First-principles data

Ge2 Hf1 Mn2 [No. 139]; DFT-r2SCAN; magnitude of the Mn quadrupole coupling constant 27.5 MHz; Mn NQR frequency ν<sub>NQR</sub> (highest line) 8.24 MHz; electric field gradient V<sub>zz</sub> at Ge 3.96 ×10²¹ V/m²; EFG asymmetry parameter η at the Ge site 0.00; magnitude of the Ge quadrupole coupling constant 18.8 MHz; Ge NQR frequency ν<sub>NQR</sub> (highest line) 3.13 MHz
Ir5 Nb1 Ti6 [No. 65]; DFT-r2SCAN; width of the hyperbolic region 0.00 eV; mean imaginary dielectric constant ε₂ due to interband transitions at wavelengths of 800 to 2500 nm 40
Co2AuSn4 [R-3m]; DFT-r2SCAN; mean imaginary dielectric constant ε₂ due to interband transitions at wavelengths of 800 to 2500 nm 25
Ag6ScF12 [R-3]; DFT-r2SCAN; unscreened plasma frequency 0.41 eV; root-mean-square Fermi velocity 0.57 ×10⁵ m/s; bulk resistivity × electron mean free path 179 ×10⁻¹⁶ Ω m²; ω<sub>p</sub>,min 0.39 eV; max. plasma freq. 0.42 eV; figure of merit ρλ along the optimal transport axis 172 ×10⁻¹⁶ Ω m²
Ag2 Ce1 La1 Sb4 [No. 99]; r2SCAN+rVV10; ρλ along the worst axis 212 ×10⁻¹⁶ Ω m²; charge-current spin polarization P<sub>j</sub> -62 %
Cu2 Hf1 S3 [No. 11], negative charge carriers (e⁻); r2SCAN+SOC (remark: The undoped crystal's own electrons and holes change the coefficient by 10 μV/K or more up to 10¹⁸ per cm³ at 600 K and up to 10¹⁹ at 900 K, and the second set's often at heavier doping and lower temperature too. Those values hang on the gap, and on giving electrons and holes the same relaxation time. r2SCAN usually makes a gap too narrow); thermopower at 900 K for a doping level of 1e+18 cm⁻³ -78 uV/K; thermopower at 900 K for a doping level of 1e+19 cm⁻³ -396 uV/K; thermopower at 900 K for a doping level of 1e+20 cm⁻³ -302 uV/K; thermopower at 900 K for a doping level of 1e+21 cm⁻³ -104 uV/K
V4Mn3Co [R-3m]; DFT-r2SCAN; net spin moment 0.26 μB/atom
Nb1 Ti3 [No. 59]; DFT-r2SCAN; E<sub>f</sub> 0.07 eV per atom